Pb(111) on YF3(111) by r2SCAN+rVV10 (remark: this method failed a lab check: a work of adhesion's change between two substrates) → ideal work of separation 0.33 J/m^2, work of adhesion (limited to the metal's work of cohesion) 0.33 J/m^2, θc 107 deg
Li2PdO2(001)/Ba2ZnO3(001) interface by r2SCAN+rVV10 → ideal work of separation 0.848 J/m^2, shortest distance across the interface 1.87 Å, interfacial dipole energy 0.433 eV
AgTaF6(102)/trigonal SiO2(01-11) interface by r2SCAN+rVV10 → ideal work of separation 0.590 J/m^2, shortest distance across the interface 1.59 Å, interfacial dipole energy 0.197 eV
P3m1 CuScS2(11-20) on I41/amd ZrSiO4(100) by r2SCAN+rVV10 → ideal work of separation 0.758 J/m^2, shortest distance across the interface 2.23 Å, interfacial dipole energy 0.617 eV
cubic CdS(110)/Ge(110) interface by r2SCAN+rVV10 → ideal work of separation 1.61 J/m^2, shortest distance across the interface 2.35 Å, interfacial dipole energy 0.0230 eV
Cu(001) on Pd2Si(0001) (Fe2P structure) by r2SCAN+rVV10 → ideal work of separation 2.89 J/m^2, work of adhesion (limited to the metal's work of cohesion) 2.89 J/m^2, θc 64 deg, vertical distance across the interface 1.78 Å
I4/mmm WSi2(001) on P6/mmm MgB2(10-11) by r2SCAN+rVV10 → ideal work of separation 2.96 J/m^2, shortest distance across the interface 2.02 Å, work function difference (WSi2 minus MgB2) 1.07 eV
RuAl(110) on TaN-terminated Ta2N(−12−11) by r2SCAN+rVV10 (remark: this method failed its lab check) → ideal work of separation 4.37 J/m^2, work of adhesion (limited to the metal's work of cohesion) 4.37 J/m^2, θc 52 deg
Mg2Ge(111)/MoSe2(0001) interface by r2SCAN+rVV10 → ideal work of separation 0.505 J/m^2, shortest distance across the interface 2.76 Å, interfacial dipole energy -1.19 eV
P42/nmc HfO2(100) on Ia-3 Dy2O3(110) by r2SCAN+rVV10 → ideal work of separation 3.31 J/m^2, shortest distance across the interface 2.08 Å, interfacial dipole energy 1.17 eV
Ba2OTe(001)/hexagonal CdSe(10-10) interface by r2SCAN+rVV10 → ideal work of separation 0.430 J/m^2, shortest distance across the interface 2.87 Å, interfacial dipole energy -1.49 eV
YF3(010)/Ba2TiO4(10-1) interface by r2SCAN+rVV10 → ideal work of separation 1.08 J/m^2, shortest distance across the interface 2.14 Å, interfacial dipole energy 1.63 eV